{"compound": "Cu4Au4Ge", "space_group": "I4/mmm", "method": "r²SCAN", "volume of the conventional unit cell (18 atoms) [Å³]": 269.6, "volume per atom [Å³]": 14.98}
{"compound": "ZrCo2Al", "space_group": "Fm-3m", "method": "EAM (force field)", "volume of the conventional unit cell (Z = 4) [Å³]": 239.2}
{"compound": "C1 O1 Ti4", "space_group": "No. 10", "method": "MACE-MPA-0 (machine-learned potential)", "volume of the conventional unit cell (Z = 1) [Å³]": 75.49}
{"compound": "Cd2 F5 H4 N1", "space_group": "No. 59", "method": "r2SCAN+rVV10", "volume of the conventional unit cell [Å³]": 242.9, "number of formula units Z": 2}
{"compound": "GdZnGe (gadolinium zinc germanide)", "space_group": "No. 194", "method": "PBE+U", "volume of the conventional unit cell [Å³]": 252.4, "number of formula units Z": 4}
{"compound": "LiSnP", "space_group": "P4/nmm", "method": "r²SCAN", "volume of the conventional unit cell [Å³]": 115.6, "number of formula units Z": 2}
{"compound": "Pb3Zn2S5 (lead zinc sulfide)", "space_group": "No. 160", "method": "r2SCAN+rVV10+SOC", "volume of the conventional unit cell (hexagonal axes, 30 atoms) [Å³]": 723.3}
{"compound": "BaCd2Sb2", "space_group": "P-3m1", "method": "GGA-PBEsol", "volume of the conventional unit cell [Å³]": 156.8, "number of atoms in the cell": 5}
{"compound": "V-Pd compound VPd2", "space_group": "No. 71", "method": "r²SCAN", "volume of the conventional unit cell (6 atoms) [Å³]": 86.76}
{"compound": "Mo3 S6 Se2 W1", "space_group": "No. 25", "method": "GFN1-xTB (tight binding)", "remark": "doubtful: it relaxed to a cell whose proportions differ from the given one's by over 8%", "volume of the conventional unit cell [Å³]": 216.5, "number of formula units Z": 1}
{"compound": "delta-YH2", "space_group": "Fm-3m", "method": "PET-OMATPES (a learned potential that was trained on r2SCAN), at its own relaxed structure and not DFT's", "volume of the conventional unit cell [Å³]": 140.9, "number of formula units Z": 4}
{"compound": "Cs2LiNiF6", "space_group": "C2/m", "method": "r2SCAN+U", "volume of the conventional unit cell (20 atoms) [Å³]": 332.2}
{"compound": "SrZnAl2S5 (strontium zinc aluminum sulfide)", "space_group": "No. 19", "method": "r²SCAN", "volume of the conventional unit cell [Å³]": 841.7, "number of atoms in the cell": 36}
{"compound": "L12 TaCo3", "space_group": "Pm-3m", "method": "LDA", "volume of the conventional unit cell (4 atoms) [Å³]": 44.69}
{"compound": "S38 Ta6 Ti1 V12 W1", "space_group": "No. 1", "method": "r²SCAN", "volume of the conventional unit cell (58 atoms) [Å³]": 1125}
{"compound": "CdBeTe2 (cadmium beryllium telluride)", "space_group": "No. 33", "method": "HSE06+D3", "volume of the conventional unit cell (16 atoms) [Å³]": 425.4, "volume per atom [Å³]": 26.59}